Calculated properties

r2SCAN+U+rVV10 run on CoBr2 (space group P-3m1), at 300 K finished: κ-weighted median phonon group velocity for transport along the least conductive direction = 1.3 km s⁻¹, median relaxation time of heat-carrying phonons along the lowest-κ direction = 26 ps
r²SCAN run on BaGe2O5 (space group Cmce), at 600 K finished: κ-weighted median phonon group velocity for transport along the least conductive direction = 2.1 km s⁻¹, median relaxation time of heat-carrying phonons along the lowest-κ direction = 7.9 ps